Simulation summary

| compound | space group | method | calculated QP gap at the G0W0 level [eV] | experimental value |
|---|---|---|---|---|
| zinc-blende InP | F-43m | G₀W₀@r2SCAN | 1.45 | band gap 1.34 eV (zincblende, 298 K, direct) |